When amorphous Zr61W39 is calculated with r2SCAN meta-GGA (remark: a learned potential made the glass; some cells are partly ordered), the harmonic heat capacity (100 K) is 0.144 J/(g K), the harmonic heat capacity (150 K) is 0.169 J/(g K), the harmonic heat capacity (200 K) is 0.180 J/(g K), the harmonic heat capacity (250 K) is 0.185 J/(g K), the harmonic heat capacity (300 K) is 0.189 J/(g K) and the harmonic heat capacity (400 K) is 0.192 J/(g K). When amorphous Sb48Ge17Te35 is calculated with r2SCAN+rVV10 (remark: a learned potential made the glass), the harmonic heat capacity (500 K) is 0.214 J/(g K) and the harmonic heat capacity (600 K) is 0.215 J/(g K). When amorphous Fe67B21W12 is calculated with r2SCAN meta-GGA (remark: a learned potential made the glass), the harmonic heat capacity (100 K) is 0.183 J/(g K), the harmonic heat capacity (150 K) is 0.254 J/(g K), the harmonic heat capacity (200 K) is 0.298 J/(g K), the harmonic heat capacity (250 K) is 0.326 J/(g K), the harmonic heat capacity (300 K) is 0.344 J/(g K) and the harmonic heat capacity (400 K) is 0.365 J/(g K). We ran r2SCAN+rVV10 on glassy 32.5La2O3-30.5TiO2-21.2ZrO2-15.9HfO2 (mol%) (remark: a learned potential made the glass) and found that its harmonic heat capacity (100 K) is 0.170 J/(g K), its harmonic heat capacity (150 K) is 0.250 J/(g K), its harmonic heat capacity (200 K) is 0.308 J/(g K), its harmonic heat capacity (250 K) is 0.350 J/(g K), its harmonic heat capacity (300 K) is 0.379 J/(g K) and its harmonic heat capacity (400 K) is 0.416 J/(g K).